Computed values

At the r2SCAN meta-GGA level, tetragonal SrAu5In in I-4m2 shows a bulk modulus of 98 GPa.

At the r2SCAN meta-GGA level, tetragonal Sr2NiRh4As3 in P-4m2 shows a nearest neighbours (Ni–Rh) of 2.45 Å, a nearest neighbours (Rh–As) of 2.45 Å and a nearest neighbours (Sr–Ni) of 3.23 Å.

At the r2SCAN+rVV10 level, monoclinic CsK2CeBr8 in P2/m shows an electrons per atom (filled shells, Cs 5p) of 6.0, a band centre from the Fermi level (filled shells, Cs 5p) of -7.70 eV, an electrons per atom (filled shells, K 3p) of 6.0, a band centre from the Fermi level (filled shells, K 3p) of -13.21 eV and an electrons per atom (filled shells, Ce 5d) of 2.1.

At the r2SCAN meta-GGA level, orthorhombic Mg2SiSe4 in Pnma shows an electron Frohlich coupling of 1.13, an electron polaron binding of 43 meV, an electron polaron mass of 0.56 m_e, a hole Frohlich coupling of 1.51, a hole polaron binding of 57 meV and a hole polaron mass of 1.1 m_e.

At the r2SCAN meta-GGA level, tetragonal NdScSb in I4/mmm shows a work of adhesion to Cu(111) by r2SCAN of 1.69 J/m², an energy of the interface with Cu(111) by r2SCAN of 0.63 J/m² and a wetting ratio with Cu(111) by r2SCAN of 0.54.

At the r2SCAN meta-GGA level, D03 Ta3W shows a states at Fermi level with spin-orbit coupling of 1.01 per eV per atom and a cohesive energy with spin-orbit coupling of 7.57 eV/atom.

According to r2SCAN+U+rVV10, triclinic CsBaYAl2V8Si14O46 in P1 has an energy of formation of -2.92 eV/atom.

According to r2SCAN meta-GGA, Sr2PbSnO6 in P21/c (at 4 GPa) has a calculated smallest direct gap of 1.849 eV.

According to r2SCAN meta-GGA, ScRuIrAl in F-43m has a unscreened plasma energy of free electrons of 5.41 eV, a lowest plasmon of 18.92 eV, a sunlight absorbed by an opaque piece of 46 %, a daylight through a 10 nm film of 28 % and a mean interband ε2 from 800 to 2500 nm of 20.

At the r2SCAN meta-GGA level, tetragonal FeRu2Rh9 in P4/mmm shows an energy of formation of -0.01 eV/atom.

According to SevenNet-0 (machine-learned potential), monoclinic KNa2TlBrCl3 in Pm (-1.5% (001) biaxial strain) has a volume of 28.6 Å³/atom.

According to r2SCAN+rVV10 shifted to the HSE06 gap, monoclinic Rb4AgAuAs2 in C2/m has a refractive index at long wavelengths of 2.57, an electronic permittivity of 6.62, a refractive index at 589 nm of 3.21, a birefringence at long wavelengths of 0.522, a birefringence at 589 nm of 0.970 and an onset of direct absorption at 1 per μm of 2.17 eV.

At the r2SCAN meta-GGA level, the Lu(Ca) defect in ilmenite-type CaSnO3 (25% Lu-doped) shows a lattice constant a of 5.574 Å, a lattice constant c of 15.04 Å, a mean distance from the doped site to its 6 nearest neighbours of 2.246 Å and a change in volume per atom of 0.867 %.

According to HSE06 hybrid DFT, H as an interstitial at the interface of C49-TiSi2(010) on Si(001) (1.69×10¹⁴ per cm²) (remark: another sort of site lies lower; an idealized interface; the same calculation in r2SCAN failed its lab check) has a shift of the electron barrier (doped less clean) of 0.05 eV.

At the HSE06 with spin–orbit coupling level, holes in filled skutterudite ThOs4As12 shows a highest power factor over relaxation time (300 K) of 2.7 ×10¹⁰ W/(m K² s), a highest power factor over relaxation time (600 K) of 9.3 ×10¹⁰ W/(m K² s) and a highest power factor over relaxation time (900 K) of 18 ×10¹⁰ W/(m K² s).

At the r2SCAN meta-GGA level, orthorhombic MgZrPd2 in Cmmm (+4.5% (100) biaxial strain) (remark: doubtful) shows a lattice constant b of 14.28 Å, a lattice constant c of 3.162 Å, a density of 7.611 g/cm³, a shortest distance from Zr to its first shell of neighbours of 2.857 Å and a longest distance from Zr to its first shell of neighbours of 3.590 Å.